Simulation summary

rhombohedral MnV(BO₃)₂ in R-3 was studied in r²SCAN+U, where its density equals 3.97 g/cm³. Within PBE0, orthorhombic Si₂GeSn in Pmm2 (remark: doubtful: the step to a band edge, which was taken from another method's bands, may not hold here) is found to have a calculated band gap of 1.30 eV. tetragonal K₂Zn(N₃)₄ in P-4 was studied in r2SCAN meta-GGA, where its volume equals 21.8 Å³ per atom. orthorhombic CuSiO₃ (copper metasilicate) in Pnma was studied in r2SCAN meta-GGA, where its net moment equals 0.00 μB per atom. a crystal of GaP grown at anion share 0 and a temperature of 900 °C, with beryllium doping of 10^18.3 per cm³ was studied in HSE (33% exact exchange) defect calculations, where its acceptor level equals 0.0392 eV. Within phonons alone in r²SCAN, at 300 K, hexagonal ThZr₂B₆ in P6/mmm is found to have a mean free path of electrons at 300 K in r2SCAN of 41.3 nm. Within r²SCAN+rVV10, anti-CdCl2-type Cs2O in R-3m is found to have a hole mass in the heaviest direction of 3.004 mₑ, a holes' distance to the next band at their edge of 0.26 eV and a mean hole mass within the layers of 3.00 mₑ. A sheet of HfVS4 in P2/m (2 layers) was studied in PBE+D3(BJ), where its cleavage energy equals 0.52 J/m². monoclinic ZrCl₄ (zirconium tetrachloride) in P2/c was studied in r²SCAN+D4, where its density equals 2.74 g/cm³ and its energy above competing phases equals -448 meV/atom. As measured, it has a density of 2.8 g/cm³ (monoclinic). cubic Y₄SeS₃ in Pm-3m was studied in GGA-PBEsol, where its energy of formation equals -2.07 eV per atom. Within HSE06 hybrid DFT, orthorhombic Ag₃I₂Br in Pmmm is found to have a calculated least direct gap of 2.07 eV. delafossite copper indium oxide in R-3m was studied in r²SCAN+rVV10, where its net moment equals 0.00 μB per atom. Within GGA-PBEsol, Ga4SbP3 in P-43m is found to have a bulk modulus of 74 GPa. KTlO in C2/m was studied in r²SCAN+rVV10, where its calculated band gap equals 1.44 eV. a hexagonal RhCu(11-20) slab in P-6m2 (film 8.0 angstroms in thickness) was studied in GGA-PBE, where its surface energy equals 1.83 J/m². Within GGA-PBE, ZnAl6SiN8 in Pm (+1.5% biaxial strain in the (010) plane, other dimensions held) is found to have a lowest optical phonon at the zone centre (negative if imaginary) of 164.6 cm⁻¹ and a mean electronic relative permittivity of 4.812. Within GGA-PBEsol, cubic MgPt₂In in Fm-3m is found to have a net moment of 0.00 μB per atom. tetragonal ScRe₂O₆ in P4₂/mnm was studied in r2SCAN meta-GGA, where its net moment equals 0.00 μB per atom. Within r²SCAN+U, orthorhombic LiMn₃O₄ in Immm is found to have a density of 4.84 g/cm³, an energy above competing phases of 19 meV/atom and a states at Fermi level of 0.16 per eV per atom. Within GFN1-xTB (tight binding), cubic boron phosphide (under biaxial strain of +1.5% in the (001) plane) is found to have an energy relative to the unstrained cell of 5.562 meV/atom and a mean in-plane stress, positive in tension of 4.859 GPa. Within the RPA on formation and cohesion (on PBEsol's orbitals), cubic Laves phase lanthanum dialuminide in Fd-3m is found to have a formation energy by the RPA of -0.54 eV per atom. Measurements on it find a formation enthalpy of -150.7 kJ/mol. Within r2SCAN meta-GGA, hexagonal ScCuSn in P6₃mc is found to have a density of 6.59 g/cm³, an energy above competing phases of 18 meV/atom and a states at Fermi level of 0.15 per eV per atom. cubic KSrTiNbO₆ in F-43m was studied in r²SCAN+rVV10, where its density equals 4.92 g/cm³, its energy above competing phases equals 18 meV/atom and its cohesive energy equals 6.33 eV/atom. Mg2MnN3 in Cmc21 was studied in r2SCAN meta-GGA, where its density equals 3.45 g/cm³, its energy above competing phases equals 107 meV/atom and its cohesive energy equals 4.22 eV/atom.